When orthorhombic FeIr3 (#69) is calculated with r2SCAN meta-GGA (remark: doubtful), the volume is 13.8 Å³ per atom.
When the (100) surface of tetragonal HfMn4As2 (#136) (3.5 Å film) is calculated with HSE06 hybrid DFT, the density of states within about 0.2 eV of the Fermi level is 0.414 states/eV per atom, the spin polarisation near the Fermi level is -19.62 % and the largest spin moment on one atom is 4.155 μB.
We ran r2SCAN+rVV10 shifted to the HSE06 gap on Rb3GaP2 (Ibam) and found that its calculated onset above band gap is 0.25 eV, its onset of direct absorption at 10 per μm is 2.24 eV, its direct absorption at 589 nm is 8.4 per μm and its efficiency of an ideal solar cell 0.5 μm thick by direct absorption is 25.1 %.
When a Vac_Te center in rhombohedral RhTe6I3 (#167) is calculated with r2SCAN+rVV10 with HSE06 band edges (remark: further charges may be stable), the emission width at 300 K (electron capture at charge +1) is 0.22 eV.
We ran HSE06 hybrid DFT on C on P's site in MgBeSn2P4 (I-4) (remark: further charges may be stable) and found that its transition level above valence band (0/-1) is 0.15 eV and its transition level below conduction band (0/-1) is 1.72 eV.
When rhombohedral KGdTeSe (#160) is calculated with r2SCAN+rVV10, the largest spin moment within a sphere is 7.00 μB.
When interstitial Au in SrLaAlTiO6 (R3) is calculated with r2SCAN, against HSE06's band edges, the defect's donor level, below the conduction-band bottom is 1.10 eV, the defect's acceptor level, above the valence-band top is 3.51 eV and the defect's deepest level, from the nearer band edge is 2.12 eV.
We ran r2SCAN meta-GGA on tetragonal LuAu4 (#87) and found that its highest phonon energy is 18 meV.
We ran r2SCAN+rVV10 on cubic La6Ga2NF (#225) and found that its mean Bader charge (La) is 1.05 e, its mean Bader charge (Ga) is -1.76 e, its mean Bader charge (N) is -1.86 e and its mean Bader charge (F) is -0.90 e.
We ran r2SCAN+U+rVV10 on monoclinic FeC2O4·2H2O (#15) and found that its field gradient Vzz (Fe) is 17.4 ×10²¹ V/m², its field gradient's asymmetry (Fe) is 0.22, its field gradient Vzz (C) is 3.67 ×10²¹ V/m² and its field gradient's asymmetry (C) is 0.27.
When SrCdOS (P63mc) (bands: hse06, direction: fastest, kelvin: 300, field: 100, length: 50) is calculated with ensemble Monte Carlo (on r2SCAN's valleys corrected by HSE06), the maximum drift velocity of electrons is 1.91 10⁷ cm/s, the field at which electrons reach 90% of their maximum velocity is 150 kV/cm, the drift velocity of electrons at 100 kV/cm is 1.24 10⁷ cm/s, the mean energy of electrons at 100 kV/cm is 0.076 eV, the mean velocity of electrons over their first 50 nm at 100 kV/cm is 1.15 10⁷ cm/s and the electron mobility along the field by Monte Carlo is 190 cm²/(V s).
We ran r2SCAN+rVV10 on tetragonal Ga4GeSb2Te (#82) and found that its formation energy is -0.21 eV per atom.
We ran r2SCAN meta-GGA on monoclinic Tl2SrP2O6 (#12) and found that its energy above hull is 43 meV/atom, its cohesive energy is 4.94 eV/atom, its density is 5.94 g/cm³ and its formation energy with spin-orbit coupling is -2.202 eV/atom.
When monoclinic ScWMo4 (#12) is calculated with r2SCAN meta-GGA, the volume is 16.3 Å³ per atom.
We ran PET-MAD-S 1.6 (machine-learned potential) on tetragonal ordered TiIn0.2Al0.8 (#123) and found that its elastic constant C44 is 98.50 GPa, its Poisson's ratio (Hill average) is 0.247, its longitudinal speed of sound in a polycrystal is 6.550 km/s, its transverse speed of sound in a polycrystal is 3.795 km/s and its elastic Debye temperature is 490.6 K.
When trigonal NaPbMgCl6 (#163) is calculated with r2SCAN+rVV10, the magnetisation is 0.051 T.
When orthorhombic Ta7Mo (#47) is calculated with r2SCAN meta-GGA, the permittivity at 633 nm (ε1) is -2.3 and the permittivity at 633 nm (ε2) is 12.
We ran r2SCAN meta-GGA on BaTcO4 (I41/a) and found that its mean Bader basin volume (Ba) is 23.8 Å³, its mean Bader basin volume (Tc) is 11.6 Å³ and its mean Bader basin volume (O) is 16.3 Å³.
We ran HSE06 hybrid DFT on trigonal Sr3Au2Zn2P4 (#164) and found that its calculated band gap is 0.00 eV.
We ran HSE06+D3 on monoclinic C7H7NO2S4 (#14) and found that its calculated band gap is 2.20 eV.
When Cd3ZnO4 (Cmmm) is calculated with r2SCAN meta-GGA, the hole mass (along b) is 0.46 m_e, the hole mass (along c) is 1.6 m_e and the hole mass (along a) is 1.6 m_e.
When orthorhombic Ti2Rh2Co3Ni (#69) (+2.4% uniaxial strain along [001]) is calculated with PET-MAD-S 1.6 (machine-learned potential), the lowest optical phonon at the zone centre (negative if imaginary) is 75.38 cm⁻¹.
When hexagonal Co4NiPt (#191) is calculated with r2SCAN meta-GGA, the sizes of spin moments (with spin-orbit coupling, Co) is 2.08 μB, the sizes of spin moments (with spin-orbit coupling, Ni) is 0.82 μB, the sizes of spin moments (with spin-orbit coupling, Pt) is 0.37 μB and the net spin moment (with spin-orbit coupling) is 9.01 μB per formula unit.
When monoclinic Pb2TeO5 (#15) is calculated with r2SCAN meta-GGA, the magnetic moment is 0.00 μB per atom.